{"compound": "Nb2NiV3", "space_group": "R-3m", "method": "r²SCAN", "maximum ρλ over the transport axes [×10⁻¹⁶ Ω m²]": 11.2}